film of rhombohedral GaF3(11-20) on orthorhombic BaGeO3(001)
functional: r²SCAN+rVV10
work of separation: 0.95 J/m²
shortest distance across: 1.89 Å
interface dipole: 3.86 eV

GaMg2 (10-13) in P-62c
functional: r2SCAN meta-GGA
surface energy: 0.78 J/m²